ZnTe, pair made of a missing Te atom and Al on the Zn site; HSE06 hybrid DFT (remark: Al_Zn–v_Te can rearrange into a lower defect; v_Te can rearrange into a lower defect); E_bind (EF at the VBM, positive = bound): -1.18 eV; E_bind (EF at midgap, positive = bound): 0.14 eV
cubic Sc₂O₃, pair made of Zr on the Sc site and N on the O site; r2SCAN meta-GGA (remark: N_O–Zr_Sc(+5) has rearranged away from the named sites; N_O–Zr_Sc(+5) may not be converged); E_bind ((N_O–Zr_Sc)[+5] from N_O[+4] + Zr_Sc[+1], positive = bound): -1.17 eV
GaAs, pair made of O on the As site and B on the Ga site; HSE06 hybrid DFT (remark: B_Ga–O_As(-3) has rearranged away from the named sites; the host may rearrange around O_As(-1)); E_bind (EF at the CBM, positive = bound): 1.08 eV
Si, pair made of a Ni interstitial defect and N on a lattice site; HSE06 hybrid DFT; E_bind ((N_Si–Niᵢ)[+1] from N_Si[+1] + Niᵢ[0], positive = bound): 0.33 eV
diamond (C), pair made of Be on a lattice site and Be on a lattice site; HSE06 hybrid DFT; E_bind ((Be_C–Be_C)[+1] from Be_C[0] + Be_C[+1], positive = bound): 3.22 eV; E_bind ((Be_C–Be_C)[0] from Be_C[0] + Be_C[0], positive = bound): 3.12 eV; E_bind ((Be_C–Be_C)[-1] from Be_C[-1] + Be_C[0], positive = bound): 2.98 eV; E_bind ((Be_C–Be_C)[-2] from Be_C[-1] + Be_C[-1], positive = bound): 2.33 eV
rutile SnO2 (space group P42/mnm), N on O's site next to N on O's site; r2SCAN meta-GGA; E_bind ((N_O–N_O)[+3] from N_O[0] + N_O[+3], positive = bound): 3.38 eV; E_bind ((N_O–N_O)[+2] from N_O[0] + N_O[+2], positive = bound): 2.57 eV; E_bind ((N_O–N_O)[0] from N_O[0] + N_O[0], positive = bound): -0.01 eV; E_bind ((N_O–N_O)[-1] from N_O[-1] + N_O[0], positive = bound): 0.12 eV; E_bind ((N_O–N_O)[-2] from N_O[-1] + N_O[-1], positive = bound): -0.24 eV
HfZrO4 (space group Pc), vacancy of Zr next to interstitial H, an ordered alloy; HSE06 hybrid DFT (remark: v_Zr–H_i(-5) may not be converged; v_Zr can rearrange into a lower defect); E_bind (EF at the CBM, positive = bound): 0.15 eV
bixbyite Y₂O₃, pair made of a missing Y atom and Si on the Y site; HSE06 hybrid DFT (remark: the host may rearrange around Si_Y–v_Y(-4); Si_Y–v_Y(-4) may not be converged); E_bind ((Si_Y–V_Y)[-4] from Si_Y[-1] + V_Y[-3], positive = bound): 0.14 eV
HfO2 (space group Pca21), La on Hf's site next to Si on Hf's site; HSE06 hybrid DFT; E_bind ((La_Hf–Si_Hf)[0] from La_Hf[-1] + Si_Hf[+1], positive = bound): 0.83 eV; E_bind ((La_Hf–Si_Hf)[-1] from La_Hf[-1] + Si_Hf[0], positive = bound): 0.71 eV
β-Ga2O3 (space group C2/m), Be on Ga's site next to Mg on Ga's site; PBE0; E_bind ((Be_Ga–Mg_Ga)[0] from Be_Ga[0] + Mg_Ga[0], positive = bound): 0.69 eV; E_bind ((Be_Ga–Mg_Ga)[-1] from Be_Ga[0] + Mg_Ga[-1], positive = bound): 0.05 eV; E_bind ((Be_Ga–Mg_Ga)[-2] from Be_Ga[-1] + Mg_Ga[-1], positive = bound): -0.37 eV
monoclinic ZrO₂, pair made of interstitial O and Ta on the Zr site; r2SCAN meta-GGA (remark: Ta_Zr–O_i(-2) is lower with its parts further apart); E_bind ((Ta_Zr–Oᵢ)[-2] from Ta_Zr[0] + Oᵢ[-2], positive = bound): 0.18 eV
4H-SiC (space group P63mc), vacancy of Si next to a vacancy of Si; r2SCAN meta-GGA (remark: v_Si–v_Si(-1) can rearrange into a lower defect; the host may rearrange around v_Si–v_Si(-1); v_Si can rearrange into a lower defect); E_bind ((V_Si–V_Si)[-1] from V_Si[-1] + V_Si[0], positive = bound): -0.24 eV